Calculated properties

When a (10-10) film of Rh2In2Sn (about 8 Å thick (on the ordered crystal's own axes)) is calculated with PBEsol+DMFT, the electronic heat capacity coefficient γ is 7.125 mJ/(mol K²).
When Ti2Fe3Al (space group P4/mmm, #123) is calculated with PBEsol+DMFT, the electronic heat capacity coefficient γ is 19.026 mJ/(mol K²).
We ran DFT (r2SCAN) on LaPt2GaAl (space group I-4m2) and found that its energy above hull is 19 meV/atom, its cohesive energy is 5.47 eV/atom, its states at Fermi level is 0.61 per eV per atom, its unenhanced Sommerfeld coefficient is 7.20 mJ/(mol K²), its density is 10.52 g/cm³ and its formation energy with spin-orbit coupling is -1.105 eV/atom.
We ran a learned potential, harmonic, at constant volume, without any electrons' part, on a structure that the potential relaxed and DFT didn't on HfTa4WN6 (space group P3, #143) and found that its harmonic heat capacity at 298 K by a learned potential is 216 J/(mol K).
When ScCoSn (space group P4/nmm, #129) is calculated with DFT (r2SCAN), the energy above hull is 15 meV/atom, the cohesive energy is 4.46 eV/atom, the states at Fermi level is 0.52 per eV per atom, the unenhanced Sommerfeld coefficient is 3.63 mJ/(mol K²), the density is 6.40 g/cm³ and the formation energy with spin-orbit coupling is -0.460 eV/atom.
When Y3Zn3Si2 (space group Cmcm, #63) is calculated with DFT (r2SCAN), the energy above hull is 43 meV/atom, the cohesive energy is 3.89 eV/atom, the states at Fermi level is 0.44 per eV per atom, the unenhanced Sommerfeld coefficient is 8.32 mJ/(mol K²) and the density is 5.17 g/cm³.
When ordered Ta0.5Nb0.5As (space group Imm2, #44) is calculated with PET-OMAD-S (machine-learned potential), the lowest optical phonon at the zone centre (negative if imaginary) is 126.3 cm⁻¹, the mean linear thermal expansion coefficient at 300 K is 7.052 10⁻⁶/K, the mean Grüneisen parameter at 300 K is 1.552, the heat capacity at constant pressure at 300 K is 46.68 J/(mol K) and the entropy at 298.15 K is 59.82 J/(mol K).
When SrPd2InGa2 (space group P-3m1, #164) is calculated with DFT (r2SCAN), the energy above hull is 60 meV/atom, the cohesive energy is 3.65 eV/atom, the states at Fermi level is 0.28 per eV per atom, the unenhanced Sommerfeld coefficient is 4.02 mJ/(mol K²) and the density is 7.33 g/cm³.